Compound; Space group; Functional; Wad on Al(111) (r²SCAN+rVV10) [J/m2]; Al(111) interface energy σ_int from r2SCAN+rVV10 [J/m2]; Wad/W_coh with Al(111) (r²SCAN+rVV10)
ZrGeO4; I41/a; r2SCAN+rVV10; 1.63; 0.86; 0.741